Re2P on AlN(0001)
functional: r2SCAN with HSE06 band edges
remark: this method failed its lab check
n-type barrier height: 1.92 eV
p-type barrier height: 3.69 eV